Simulation summary

Task: estimate the WC result for ordered Ta₀.₅Nb₀.₅P in Imm2.
Answer: cell volume (8 atoms) 125.0 Å³

Task: estimate the DFT (r2SCAN) result for Sr4V3O10 in I4/mmm.
Answer: cell volume 410.0 Å³, number of atoms in the cell 34 and volume per atom 12.06 Å³

Task: estimate the DFT (LDA) result for MgCdHg2Te4 in I-42m.
Answer: cell volume 537.9 Å³ and number of formula units Z 2

Q: What does vdW-DF2 give for W₂S₃Te in P3m1?
A: The cell volume is 134.1 Å³ and the number of formula units Z is 1.

Task: estimate the hybrid DFT (HSE06) result for Pd₅ZnAs in P4/mmm.
Answer: cell volume (7 atoms) 107.6 Å³

Q: What does DFT (LDA) give for InVP₂Br₂ in P6̄m2?
A: The cell volume (Z = 1) is 130.9 Å³ and the volume per atom is 21.82 Å³.

Q: What does r²SCAN+rVV10 give for (ClO₂)NbF₆ in Pmmn?
A: The cell volume is 285.0 Å³ and the number of atoms in the cell is 20.

Q: What does r²SCAN+rVV10 give for ordered Hf₀.₅Ti₀.₅Ni₄ in P4/m?
A: The cell volume is 116.7 Å³, the number of atoms in the cell is 10 and the volume per atom is 11.67 Å³.